Calculated properties

Calculations on tetragonal Cu2 Si1 Te4 Zn1 (I4̄2m, no. 121) with HSE06+D3 yield a total magnetic moment of 0.00 μB/formula unit.

Calculations on rhombohedral K2 Mg1 O12 Os3 (R3̄m, no. 166) with r2SCAN meta-GGA yield a total magnetic moment per formula unit of 0.01 μB.

With r2SCAN meta-GGA, we obtain for CuCo2Se4 (C2/m) a net moment of 0.00 μB/formula unit.

With mTASK, we obtain for trigonal cobalt(II) bromide (P3̄m1, no. 164) (remark: other calculations of this phase find no net moment) a net moment of 3.0 μB/formula unit.

With r2SCAN+rVV10, we obtain for MgCd2GeTe2Se2 (R3m) a total spin moment of 0.00 μB per formula unit.

Calculations on tetragonal B2 Li1 Pt2 (I4/mmm, no. 139) with r2SCAN meta-GGA yield a magnetic moment of 0.00 μB per formula unit.

Calculations on orthorhombic Al2 O5 V1 (Cmcm, no. 63) with r2SCAN+U (remark: the magnetic order is undecided) yield a net moment of 1.00 μB/formula unit.

With r2SCAN+U, we obtain for cubic perovskite LaCuO₃ a total magnetic moment per formula unit of 0.00 μB.

Calculations on monoclinic Fe4 Mg3 Mn1 Mo4 O16 (P2, no. 3) with r2SCAN+U (remark: the magnetic order is undecided) yield a total magnetic moment of 0.00 μB/formula unit.

With AM05, we obtain for Pd5Ni (C2/m) a magnetic moment of 2.59 μB per formula unit.

Calculations on orthorhombic N6 O1 P4 (Pnnm, no. 58) with r2SCAN meta-GGA yield a total spin moment per formula unit of 0.00 μB.

Calculations on rhombohedral Al1 Cd2 Pt5 Si7 (R3m, no. 160) with r2SCAN meta-GGA yield a magnetic moment per formula unit of 0.00 μB.